Q: What does r2SCAN shifted to the HSE06 gap give for SrCaCuO<sub>2</sub>Cl<sub>2</sub> in I4mm?
A: The direct optical absorption onset E<sub>onset</sub> at 1 μm⁻¹ is 3.69 eV, the calculated absorption onset relative to the band gap is 0.78 eV, the direct optical absorption onset E<sub>onset</sub> at 10 μm⁻¹ is 3.76 eV, the α at 589 nm (direct transitions only) is 0.00 per μm and the ideal solar cell efficiency for a 0.5 μm thick absorber with direct absorption only is 0.4 %.